Calculated properties

crystal & symmetry & system & method & remark & result \\
\hline
Mg$_{3}$Hg$_{3}$Se$_{4}$Te$_{2}$ & P3m1 & at 1 GPa & r2SCAN0 & - & calculated energy gap 1.24 eV \\
pyrope garnet Mg$_{3}$Al$_{2}$Si$_{3}$O$_{12}$ & - & Ce replacing Mg (CeMg) & r2SCAN with HSE06 band edges & - & E$_{ZPL}$ (electron capture, initial charge +2) 3.94 eV; Franck-Condon shift d$_{FC}$ for capture of an electron by a center of charge +2 1.09 eV; mean phonon energy E$_{ph}$ for capture of an electron by the +2 charge state 90 meV; Huang–Rhys factor (lower bound) for electron capture in the +2 charge state 12.2; classical barrier height E$_{b}$ for radiationless electron capture at defect charge +2 1.85 eV; free-to-bound emission peak (radiative electron capture, initial q = +2) 2.85 eV \\
Li$_{2}$CoGeS$_{4}$ & Pc & at 600 K & r2SCAN & - & a-axis lattice thermal conductivity 4.7 W m⁻¹ K⁻¹; κ$_{L}$,b 4.2 W m⁻¹ K⁻¹; lattice part of the thermal conductivity along c 4.2 W m⁻¹ K⁻¹ \\
RbScGeSe$_{3}$ & P2$_{1}$/m & - & r2SCAN+rVV10 & - & elastic modulus c$_{11}$ 45.1 GPa; elastic modulus c$_{12}$ 13.8 GPa; elastic modulus c$_{13}$ 18.7 GPa; elastic modulus c$_{22}$ 84.1 GPa; elastic modulus c$_{23}$ 15.4 GPa; elastic modulus c$_{33}$ 51.3 GPa \\
Ca$_{4}$Au$_{3}$As & I4/mmm & - & r2SCAN & - & shear modulus 26.3 GPa; Young modulus 68.1 GPa; ν 0.30; D$_{calc}$ 7.31 g cm⁻³; hydrostatic bulk modulus 55.6 GPa; universal anisotropy 0.13 \\
bcc Li(111)/cubic SrHg(111), fit 4 & - & - & r2SCAN+rVV10 & - & ideal work of separation (W$_{sep}$) 1.29 J/m^2; minimum distance across the interface d$_{min}$ 2.63 Å; V$_{CPD}$ -0.139 eV \\
Be$_{2}$Am$_{2}$GeO$_{7}$ & P-42$_{1}$m & - & r2SCAN & - & electron effective mass 12.00 m_0 \\
C6H18N4O6 & P21/c & - & r2SCAN+rVV10 & - & energy above the convex hull 338 meV atom⁻¹; crystal binding energy relative to isolated atoms 4.01 eV/atom; D$_{calc}$ 1.47 g cm⁻³ \\
Ba$_{2}$CeUO$_{6}$ & C2/m & - & r2SCAN+U & - & mean Bader charge on barium atoms 1.57 e; mean Bader charge on cerium atoms 2.09 e; mean Bader charge on uranium atoms 2.77 e; mean Bader charge on oxygen atoms -1.33 e \\
Sr$_{2}$MnCdO$_{2}$Se$_{2}$ & Cm & - & PBEsol & - & cell volume per atom 21.4 Å³/atom \\
CsPO$_{3}$ (caesium metaphosphate) & P2$_{1}$/c & - & r2SCAN & - & cell volume per atom 18.7 Å³/atom \\
GaCrO$_{3}$(100) surface & C2/c & - & r2SCAN+U & - & surface ionisation energy 6.25 eV \\
Ag$_{2}$ZnSiO$_{4}$ & I-4 & - & r2SCAN & - & electron effective mass 0.34 m_0 \\
AgBiF4 & P4/mmm & S on F's site & r2SCAN with HSE06 band edges & - & (−1/0) charge transition level above the VBM 1.86 eV; (−1/0) charge transition level below the CBM 1.95 eV \\
K$_{2}$In$_{2}$Te$_{3}$ & C2/m & - & r2SCAN+rVV10 shifted to the HSE06 gap & - & calculated absorption threshold measured from the band-gap energy 0.17 eV; direct absorption edge (α = 10 μm⁻¹) 2.46 eV; 589 nm absorption coefficient due to k-conserving transitions 2.1 per μm; ideal solar conversion efficiency of a 0.5 micron thick PV cell without phonon-assisted absorption 24.5 % \\
RbTiO(PO$_{4}$) (RTP) & Pna2$_{1}$ & - & PBE+D3 & - & single-crystal elastic constant C33 157 GPa; single-crystal elastic constant C44 52.2 GPa; single-crystal elastic constant C66 43.9 GPa \\
YMn₂Al₅ & I4/mmm & neutral Y-on-Al antisite defect (12-fold site), 32 atoms/cell & r2SCAN+rVV10 & doubtful & net spin magnetic moment per cell 25.46 μB \\
Nb$_{3}$PdCu & I4mm & - & r2SCAN & - & shear modulus 65.5 GPa; Young modulus 176 GPa; ν 0.34; D$_{calc}$ 9.20 g cm⁻³; hydrostatic bulk modulus 183 GPa; universal anisotropy 0.16 \\
Rb$_{2}$CaZnF$_{6}$ & Fm-3m & on the lattice of Rb2CaCdF6 & HSE06+BSE & - & binding energy of the first direct exciton 2.319 eV; lowest bright exciton energy 6.654 eV; BSE refractive index at 589 nm 1.528 \\
Sr2Rh3IrGe4 & P-4m2 & - & r2SCAN & - & V$_{zz}$(Sr) -5.31 ×10²¹ V/m²; asymmetry parameter of the electric field gradient at Sr 0.09; Sr quadrupolar coupling magnitude 39.2 MHz; highest-frequency Sr NQR line 6.53 MHz \\
La$_{2}$Au$_{4}$SnSb & P-3m1 & - & r2SCAN & - & compression modulus 85 GPa \\
Ca$_{2}$BeSi$_{2}$O$_{7}$ & P-42$_{1}$m & - & r2SCAN & - & rms atomic displacement of calcium per Cartesian direction at 0 K 0.049 Å; rms atomic displacement of beryllium per Cartesian direction at 0 K 0.059 Å; rms atomic displacement of silicon per Cartesian direction at 0 K 0.040 Å; rms atomic displacement of oxygen per Cartesian direction at 0 K 0.056 Å \\
Na$_{2}$Cu$_{4}$S$_{3}$ & C2/m & Ni replacing Cu (NiCu), site 4i at 0.47 0 0.87 & r2SCAN with HSE06 band edges & further charges may be stable & number of unpaired electrons in the 0 charge state 1 \\
rhombohedral LaCuO$_{2}$(01-12)/cubic Ge(100) & - & - & r2SCAN+rVV10 & - & minimum distance across the interface d$_{min}$ 1.89 Å; interface dipole -1.80 eV \\
Heusler Co$_{2}$FeSn & Fm-3m & double counting: fixed, kelvin: 600 & r2SCAN+DMFT at 600 K with a fixed double counting, paramagnetic & - & calculated paramagnetic-phase band gap from dynamical mean-field theory 0.0 eV; largest long-lived local moment along one axis in paramagnetic DMFT 2.60 μB; max. local √⟨m_z²⟩ (DMFT) 2.82 μB \\
OsOCl3 & P42/mnm & 189Os Mössbauer spectrum & r2SCAN+rVV10 & - & δ(Os) relative to the ¹⁸⁹Ir source 0.09 mm/s \\
Ru3Ge2 & P21 & - & r2SCAN & - & formation energy from the elements -0.16 eV/atom \\
YOs2Si2 & I4/mmm & - & r2SCAN & - & V$_{zz}$(Y) -9.34 ×10²¹ V/m²; asymmetry parameter of the electric field gradient at Y 0.00; V$_{zz}$(Si) 1.74 ×10²¹ V/m²; asymmetry parameter of the electric field gradient at Si 0.00 \\
amorphous Zr$_{0.86}$Ba$_{0.14}$O$_{1.86}$ & - & - & r2SCAN+rVV10 & a learned potential made the glass; this method failed its lab check; its conductivities tend to be low & AF thermal conductivity at 600 K 0.982 W m⁻¹ K⁻¹ \\
HfZrBiSb & P-3m1 & - & r2SCAN+rVV10 & - & Zr quadrupolar coupling magnitude 12.1 MHz; highest-frequency Zr NQR line 3.63 MHz; V$_{zz}$(Bi) -6.84 ×10²¹ V/m²; asymmetry parameter of the electric field gradient at Bi 0.00; Bi quadrupolar coupling magnitude 69.8 MHz; highest-frequency Bi NQR line 11.6 MHz \\
NbIrZn$_{2}$ & F-43m & - & r2SCAN & - & shear modulus 34.4 GPa; Young modulus 97.6 GPa; ν 0.42; D$_{calc}$ 11.7 g cm⁻³; hydrostatic bulk modulus 197 GPa; universal anisotropy 26 \\
Ra$_{2}$Mn$_{3}$Sb$_{2}$O$_{2}$ & I4/mmm & - & r2SCAN & - & total DOS at the Fermi energy calculated with SOC 0.09 per eV per atom \\